Calculated properties

* ZnScInO4 (space group Imma, #74): r2SCAN meta-GGA mean Bader atomic volume of zinc 11.5 Å³, mean Bader atomic volume of scandium 8.2 Å³, mean Bader atomic volume of indium 11.3 Å³, mean Bader atomic volume of oxygen 13.7 Å³
* ordered In0.25Al0.75N (space group P3m1, #156), under biaxial strain of +2.4% in the (0001) plane, other dimensions fixed: TASK calculated E_g^dir 2.437 eV
* CaMgSi2O6 diopside, calcium vacancy defect, optimal growth conditions for forming the defect: r2SCAN with HSE06 band edges energy of defect formation with the Fermi level at the gap centre 0.37 eV
* NbV2Pd9 (space group P4/mmm): r2SCAN meta-GGA total magnetic moment per atom 0.30 Bohr magnetons per atom
* single-layer ZrSe2/NiSi2(111): r2SCAN+rVV10 W_ad (unrelaxed) 0.709 J/m2, vertical separation d_z at the interface 2.55 Å, work function Φ of the contact 4.74 eV
* β-CoGa, [001] axis strained uniaxially by +3.6%: PET-OMAD-S (machine-learned potential) energy relative to the unstrained structure 1.459 meV per atom, longitudinal stress in uniaxial tension (+) or compression (−) 0.833 GPa
* ordered Mg0.25Cd0.25Zn0.5S (space group Amm2, #38): r2SCAN+D3(BJ)-ATM lowest optical phonon frequency at Γ (imaginary shown as negative) 54.08 1/cm, average high-frequency dielectric constant 4.996, zero-frequency electronic refractive index (directional average) 2.235
* TiFeIrGe (space group F-43m): r2SCAN meta-GGA heat of formation -0.51 eV/atom